YCu4Al8Si (I4/mmm)
functional: r2SCAN meta-GGA
conventional cell volume (56 atoms): 907.8 Å³

Ta4NbVN6 (P-6)
functional: r2SCAN+SOC
conventional cell volume: 132.4 Å³
number of formula units Z: 1
volume per atom: 11.04 Å³

delta′-NbN
functional: DFT (PBE)
conventional cell volume (4 atoms): 43.39 Å³
volume per atom: 10.85 Å³

C13H20Br2N4Ni (P-1)
functional: r2SCAN+rVV10
conventional cell volume: 775.2 Å³
number of formula units Z: 2

MgZrRuRh (F-43m)
functional: PET-MAD-S 1.6 (machine-learned potential)
conventional cell volume: 255.9 Å³
number of formula units Z: 4

Zn5HgSe3Te3 (P3m1)
functional: DFT (PBEsol)
conventional cell volume: 314.8 Å³
number of atoms in the cell: 12

Au2Cu (I4/mmm)
functional: optB88-vdW
remark: doubtful: it relaxed to a cell whose proportions differ from the given one's by over 8%
conventional cell volume: 97.66 Å³
number of formula units Z: 2

Zn4Te2SSe (Amm2)
functional: Stillinger-Weber (force field)
conventional cell volume: 398.6 Å³
number of atoms in the cell: 16

M-YNbO4
functional: HSE06 hybrid DFT
conventional cell volume (24 atoms): 292.9 Å³
volume per atom: 12.21 Å³

CsNaTe (P4/nmm)
functional: DFT (PBE)
conventional cell volume: 248.6 Å³
number of atoms in the cell: 6

BaSrTiSnO6 (Pmmm)
functional: r2SCAN meta-GGA
conventional cell volume: 130.9 Å³
number of formula units Z: 1

WAl2Cu (P4/mmm)
functional: LAK
conventional cell volume: 57.69 Å³
number of atoms in the cell: 4

Cd2SSe (P-4m2)
functional: RPBE
conventional cell volume (8 atoms): 227.9 Å³

LiRuO3 (R3c)
functional: MACE-MPA-0 (machine-learned potential)
conventional cell volume (hexagonal axes, 30 atoms): 299.7 Å³
volume per atom: 9.990 Å³

KAuC2 (P4/mmm)
functional: r2SCAN meta-GGA
conventional cell volume (4 atoms): 93.88 Å³

Fe14AlSn (Cmmm)
functional: DFT (PBEsol)
conventional cell volume (32 atoms): 370.4 Å³